{"compound": "cubic Mg2Ge(110)/cubic BP(110)", "method": "r2SCAN+rVV10 with HSE06 band edges", "valence band step from BP to Mg2Ge [eV]": 0.702, "conduction band step from BP to Mg2Ge [eV]": -0.827}